Calculated properties

r²SCAN+rVV10 predicts that Ta$_2$RhS$_6$ (tantalum rhodium sulfide) (space group C2/m) has a C11 of 43.6 GPa, a C12 of 10.7 GPa, a C13 of 20.7 GPa, a C22 of 218 GPa, a C23 of 34.7 GPa and a C33 of 192 GPa.
r2SCAN predicts that Sr3Al2O6 (space group I4/mmm) has an upper limit of the phonon spectrum of 767 1/cm, a zone-center wavenumber ν$_{LO}$ of the highest longitudinal mode of 767 1/cm, a mean phonon frequency of 345 1/cm, a Θ$_D$ from the first moment of the phonon DOS of 662 K, a largest phonon DOS gap of 0 1/cm and a ZPE of 64.2 meV/atom.